First-principles data

K3Dy2HoS6 (C2/m)
functional: r2SCAN+rVV10
avg. Bader charge (K): 0.80 e
avg. Bader charge (Dy): 1.97 e
avg. Bader charge (Ho): 1.97 e
avg. Bader charge (S): -1.39 e

Ba2ZnS3 (Pnma), (001) surface, ending in Ba over S
functional: r2SCAN+rVV10
E_surf: 0.74 J/m²

Nd3FeGaS7 (P63, No. 173)
functional: DFT (r2SCAN)
vibrational free energy at 50 K: 35 meV per atom
vibrational free energy at 100 K: 31 meV per atom
vibrational free energy at 200 K: 13 meV per atom
vibrational free energy at 298 K: -15 meV per atom
vibrational free energy at 600 K: -143 meV per atom
vibrational free energy at 1000 K: -372 meV per atom

non-crystalline Zr33.33O66.67 (at.%), P_Zr, mean over sites, Fermi level at the valence band's top, against black P and ω-Zr
functional: DFT (r2SCAN)
remark: the same calculation in HSE06 failed its lab check; a learned potential made the glass
formation energy for q = +1: 2.65 eV
formation energy for q = 0: 6.33 eV
formation energy for q = -1: 8.62 eV

Y2Pt9Ge (P4/mmm, No. 123)
functional: DFT (r2SCAN)
Y 4d contribution to N(EF) in states per eV per Y atom: 0.12
Pt 5d contribution to N(EF) in states per eV per Pt atom: 0.60
Ge 4s contribution to N(EF) in states per eV per Ge atom: 0.005
Ge 4p contribution to N(EF) in states per eV per Ge atom: 0.072

Sb2STe2 (Cm, No. 8), at 4.5 GPa
functional: PET-OMAD-S+D3(BJ) (machine-learned potential)
mean atomic volume: 24.2 Å³/atom

BaSrPd (P3m1, No. 156)
functional: r2SCAN+rVV10
out-of-plane distance between a layer's outermost nuclei: 3.22 Å
monolayer strain on release from the crystal: 1.5 %
interlayer spacing in the crystal: 7.33 Å
closest interlayer contact distance: 4.70 Å

Ag2Bi2ZrO4Se2 (I4/mmm, No. 139)
functional: HSE06+D3(BJ)
theoretical energy band gap: 1.38 eV